Crystal  Symmetry  Functional  Result
Mg4SnSe2STe2  Pm  SevenNet-0 (machine-learned potential)  unit cell volume (Z = 2) 478.4 Å³
Ba2Pt2In  C2/c, No. 15  PET-MAD-S 1.6 (machine-learned potential)  unit cell volume (Z = 4) 551.1 Å³
Si4GeSn3  R3m  PBEsol  unit cell volume (hexagonal axes) 607.0 Å³; number of formula units Z 3
Nb6BiSb  Pm-3, No. 200  SCAN  unit cell volume 151.2 Å³; number of formula units Z 1
Si2AsP3O14  P1, No. 1  MACE-MPA-0 (machine-learned potential)  unit cell volume (20 atoms) 203.0 Å³
CsRb3Cu2O4  Amm2, No. 38  HSE06  unit cell volume 483.1 Å³; number of formula units Z 2
CuSbF6  R-3, No. 148  PBEsol  unit cell volume (hexagonal axes, 24 atoms) 387.0 Å³
InAl2As3  Pmn21, No. 31  r2SCAN+rVV10  unit cell volume 292.4 Å³; number of atoms in the cell 12
HfZrGe2O8  I-4m2, No. 119  PBEsol  unit cell volume (24 atoms) 280.0 Å³
Pb3In2O5Se  P4/mmm, No. 123  r2SCAN  unit cell volume (11 atoms) 190.0 Å³; volume per atom 17.27 Å³
TiNbO4  Cmmm, No. 65  MACE-MPA-0 (machine-learned potential)  unit cell volume 138.3 Å³; number of atoms in the cell 12
B3N2As  Imm2, No. 44  LDA  unit cell volume 95.24 Å³; number of atoms in the cell 12
La2ScAlO6  P4/mmm, No. 123  SevenNet-l3i5 (machine-learned potential)  unit cell volume 123.0 Å³; number of atoms in the cell 10
NaBaCd4As4  P2/m  r2SCAN  unit cell volume (10 atoms) 265.1 Å³
BaCO3  R32, No. 155  CHGNet 0.3.0 (machine-learned potential)  unit cell volume (hexagonal axes, Z = 3) 265.2 Å³
Er2ScInO  P4/mmm, No. 123  r2SCAN  unit cell volume (Z = 1) 100.9 Å³
Mg5ZrAg4In2  P4/mmm, No. 123  r2SCAN  unit cell volume (12 atoms) 231.8 Å³; volume per atom 19.32 Å³
TiCrIr6  P4/mmm, No. 123  PBEsol  unit cell volume (8 atoms) 110.2 Å³
Hf3Ta2VN6  P3m1, No. 156  SevenNet-l3i5 (machine-learned potential)  unit cell volume 130.9 Å³; number of atoms in the cell 12; volume per atom 10.91 Å³
GdFe6Ga6  Immm, No. 71  r2SCAN  unit cell volume (Z = 2) 371.5 Å³
Ca2Y2Rh3  R-3m  r2SCAN  unit cell volume (hexagonal axes) 481.3 Å³; number of formula units Z 3
Ta2Ni9Zn  R-3m, No. 166  r2SCAN  unit cell volume (hexagonal axes, 36 atoms) 419.8 Å³
elpasolite Cs2NaBiCl6  -  PBE0  unit cell volume 1322 Å³; number of atoms in the cell 40
Ba2NiZn3Si2  P3m1, No. 156  SG4  unit cell volume (Z = 1) 174.8 Å³